First-principles data

K3Sn2Br7 (I4/mmm) / r2SCAN+rVV10 / electron mass m* in the basal (ab) plane 0.17 m₀ / electron mass parallel to the c-axis 13 m₀
InHf3F15 (R-3c) / r2SCAN meta-GGA / electron mass m* in the basal (ab) plane 2.7 m₀ / electron mass parallel to the c-axis 1.5 m₀